- BaCaAs2 (P-6m2), +2% uniaxial strain along [1-100], other dimensions held: r²SCAN energy relative to the unstrained cell 2.926 meV/atom, uniaxial stress, positive in tension 1.475 GPa
- tetragonal Ru-In compound RuIn₃ (P4₂/mnm), -2.4% uniaxial strain along [100]: PBEsol energy relative to the unstrained cell 4.953 meV/atom, uniaxial stress, positive in tension -2.929 GPa
- LiLa2AuO2Te2 (P-4m2), +1.5% biaxial strain in the (001) plane: MACE-MPA-0 (machine-learned potential) energy relative to the unstrained cell 3.128 meV/atom, mean in-plane stress, positive in tension 1.512 GPa
- Cu3Au-type Ni₃Sn, -2.4% uniaxial strain along [001]: PET-OMat-S (machine-learned potential) energy relative to the unstrained cell 3.290 meV/atom, uniaxial stress, positive in tension -3.304 GPa
- monoclinic strontium magnesium oxide (Sr₅MgO₆) (C2/m), +3% biaxial strain in the (100) plane: LDA energy relative to the unstrained cell 17.16 meV/atom, mean in-plane stress, positive in tension 5.784 GPa
- cubic beryllium telluride (BeTe) (F4̄3m), +1% uniaxial strain along [001]: PET-MAD-S 1.6 (machine-learned potential) energy relative to the unstrained cell 0.704 meV/atom, uniaxial stress, positive in tension 0.849 GPa
- orthorhombic AsGaIn₄Sb₄ (Imm2), -2.4% biaxial strain in the (001) plane: LDA energy relative to the unstrained cell 8.399 meV/atom, mean in-plane stress, positive in tension -1.843 GPa
- AgHg2InS4 (I-42m), +2% uniaxial strain along [001]: SOGGA energy relative to the unstrained cell 0.742 meV/atom, uniaxial stress, positive in tension 0.505 GPa
- cubic tantalum iridium silicide (TaIrSi) (F4̄3m), -2.25% biaxial strain in the (001) plane: WC energy relative to the unstrained cell 15.67 meV/atom, mean in-plane stress, positive in tension -6.324 GPa
- monoclinic Fe-Co-Pt compound FeCo₃Pt (P2₁/m), -0.75% biaxial strain in the (001) plane: EAM (force field) energy relative to the unstrained cell 0.560 meV/atom, mean in-plane stress, positive in tension -1.081 GPa
- tetragonal Sc-Pd-Ni compound Sc₃Pd₂Ni (P4/mmm), -3% uniaxial strain along [110]: r2SCAN+SOC (remark: doubtful) energy relative to the unstrained cell 5.491 meV/atom
- TlNO2 (P3121), +2.4% biaxial strain in the (0001) plane: PBEsol energy relative to the unstrained cell 1.763 meV/atom, mean in-plane stress, positive in tension 0.964 GPa